First-principles data

At the an optimally tuned hybrid (PBE-based, with a spin-orbit correction) level, BaLa3MgAlO8 (space group Amm2) shows an excess of the minimum direct energy gap over Eg as predicted by the optimally tuned hybrid of 0.06 eV.

At the an optimally tuned hybrid (PBE-based, with a spin-orbit correction) level, dirubidium peroxide (Rb2O2) (space group Immm) shows an excess of the minimum direct energy gap over Eg as predicted by the optimally tuned hybrid of 0.09 eV.

At the an optimally tuned hybrid (PBE-based, with a spin-orbit correction) level, Au2SbS2 (space group C2/m) shows an excess of the minimum direct energy gap over Eg as predicted by the optimally tuned hybrid of 0.43 eV.

According to an optimally tuned hybrid (PBE-based, with a spin-orbit correction), Sr3Al3TaSi2O14 (space group P321) has an excess of the minimum direct energy gap over Eg as predicted by the optimally tuned hybrid of 0.05 eV.